DFT results

formula  symmetry  theory  remark  result
Ru4Co3NiAl8  I4/mmm, no. 139  r²SCAN  -  conventional cell volume 396.6 Å³; number of formula units Z 2
Na6ZnSb2  C2/m, no. 12  GGA-PBEsol  -  conventional cell volume 501.0 Å³; number of atoms in the cell 18; volume per atom 27.83 Å³
U2RuGa8  P4/mmm, no. 123  r²SCAN  not the ground state; doubtful  conventional cell volume (Z = 1) 205.1 Å³
Sr3Cu2Ge3  Cmcm, no. 63  r²SCAN  -  conventional cell volume 786.2 Å³; number of formula units Z 4; volume per atom 24.57 Å³
LiLaV2O7  I-4m2, no. 119  PBEsol+U  -  conventional cell volume (22 atoms) 257.8 Å³
Ba3MgSe4  Pm-3m, no. 221  GGA-PBEsol  -  conventional cell volume 259.3 Å³; number of atoms in the cell 8; volume per atom 32.41 Å³
Ti4Ag4Cu4Al3Ga  P-43m, no. 215  PET-OMAD-S (machine-learned potential)  -  conventional cell volume (16 atoms) 235.3 Å³; volume per atom 14.71 Å³
Hf2RuPdP2  Cm, no. 8  r²SCAN  -  conventional cell volume 211.1 Å³; number of atoms in the cell 12
GaBNSb  R3m  SevenNet-l3i5 (machine-learned potential)  -  conventional cell volume (hexagonal axes, 12 atoms) 181.3 Å³
NbVB4  Immm, no. 71  r²SCAN  -  conventional cell volume (12 atoms) 103.4 Å³
ZrNi5Ag2  I4/mmm, no. 139  r²SCAN  -  conventional cell volume 213.1 Å³; number of formula units Z 2
AgSnSb3Te3  R3m, no. 160  r²SCAN+rVV10  -  conventional cell volume (hexagonal axes, Z = 3) 694.8 Å³
Sr2NiGa  Cmcm, no. 63  r²SCAN  -  conventional cell volume 531.4 Å³; number of formula units Z 4; volume per atom 33.21 Å³
La5Au2N2  Ima2, no. 46  r²SCAN+rVV10  -  conventional cell volume (Z = 4) 956.2 Å³
Sc4ZrSi5  Cmcm, no. 63  GGA-PBE  -  conventional cell volume (Z = 4) 722.4 Å³
Fe3Zn  P4/mmm, no. 123  r²SCAN  -  conventional cell volume 49.29 Å³; number of atoms in the cell 4
Hg2Be4Se3Te3  P3m1, no. 156  HSE06  -  conventional cell volume 282.5 Å³; number of atoms in the cell 12
Na3AsTe3  R3m, no. 160  r²SCAN  -  conventional cell volume (hexagonal axes, Z = 3) 712.5 Å³
Al2S3  R-3c, no. 167  r²SCAN  -  conventional cell volume (hexagonal axes) 517.3 Å³; number of formula units Z 6
Hf3Co2In3  P-62m, no. 189  r²SCAN  -  conventional cell volume (8 atoms) 148.5 Å³
In3AsS3  Cm, no. 8  GGA-PBEsol  -  conventional cell volume (14 atoms) 382.2 Å³
CoIrPt8  P4/m, no. 83  SevenNet-0 (machine-learned potential)  -  conventional cell volume 152.3 Å³; number of formula units Z 1
BeAl  R-3m, no. 166  revPBE  -  conventional cell volume (hexagonal axes, Z = 3) 78.35 Å³
CsCo2S2  I4/mmm  GGA-PBEsol  -  conventional cell volume 187.7 Å³; number of formula units Z 2; volume per atom 18.77 Å³
B2 YZn  Pm-3m  GGA-PBEsol  -  conventional cell volume 43.63 Å³; number of formula units Z 1
Mn9SiGe2  P-3m1  GGA-PBEsol  -  conventional cell volume (12 atoms) 137.0 Å³
B2 NiGa  -  LDA  -  conventional cell volume 23.17 Å³; number of formula units Z 1; volume per atom 11.59 Å³
MgCd3Se4  P-43m  r²SCAN+rVV10  -  conventional cell volume (8 atoms) 222.2 Å³
Cu6SnGe  P4/mmm, no. 123  r²SCAN+rVV10  -  conventional cell volume 104.2 Å³; number of formula units Z 1
La3MnPt8  R3m, no. 160  r²SCAN  -  conventional cell volume (hexagonal axes) 696.2 Å³; number of atoms in the cell 36; volume per atom 19.34 Å³
ZnCdSe2  Pmn2_1, no. 31  PET-MAD-S 1.6 (machine-learned potential)  -  conventional cell volume (8 atoms) 208.1 Å³
ScTaPd6  P4/mmm, no. 123  GGA-PBEsol  -  conventional cell volume (8 atoms) 121.0 Å³